First-principles data

InGaSbN (No. 129) / r2SCAN+SOC / formation energy from the elements 0.4 eV/atom
Zr2Ir (No. 140) / DFT-r2SCAN / formation energy from the elements -0.7 eV/atom
SrCaPb2Se4 (No. 74) / MACE-MPA-0 (machine-learned potential) / formation energy from the elements -1.3 eV/atom
HfPt4Zn2In (No. 123) / DFT-r2SCAN / formation energy from the elements -0.7 eV/atom
Al1.5Sc0.5O3 (No. 167), chemically disordered alloy / DFT-r2SCAN / formation energy from the elements -3.4 eV/atom
Sr3Pd2Ag9 (No. 71) / DFT-r2SCAN / formation energy from the elements -0.2 eV/atom
Sc3Zn3Ga (No. 44) / DFT-r2SCAN / formation energy from the elements -0.4 eV/atom
CrNi3 (No. 47) / MACE-MPA-0 (machine-learned potential) / formation energy from the elements 0.0 eV/atom
Hf4AlC2As (No. 187) / DFT (LDA) / formation energy from the elements -0.9 eV/atom
Co2CuAl4 (No. 166) / GAM (remark: doubtful: it relaxed to a cell whose proportions differ from the given one's by over 8%) / formation energy from the elements -0.2 eV/atom
ReSTe (No. 216) / MACE-MPA-0 (machine-learned potential) / formation energy from the elements -0.4 eV/atom
Zn5S2SeTe2 (No. 8) / DFT-r2SCAN / formation energy from the elements -0.8 eV/atom
Ba2HfNbTe6 (No. 143) / DFT-r2SCAN / formation energy from the elements -1.3 eV/atom
Ba2ScBiN6 (P4/mmm), 1 + 1 superlattice / PET-MAD-S 1.6 (machine-learned potential) / formation energy from the elements 0.3 eV/atom
MgZn3Se2Te2 (No. 156) / vdW-DF-cx / formation energy from the elements -0.6 eV/atom
Li5Ti2TaSi3O15 (No. 67) / DFT-r2SCAN / formation energy from the elements -2.9 eV/atom